DFT results

| Crystal | Symmetry | Case | Theory | Remark | ε(+5/+3) − E_v [eV] |
|---|---|---|---|---|---|
| β-gallia | C2/m | Zr substituting for Ga complexed with S substituting for O | DFT-r2SCAN | S_O–Zr_Ga(+5) may not be converged; the host may rearrange around S_O–Zr_Ga(+5) | 0.07 |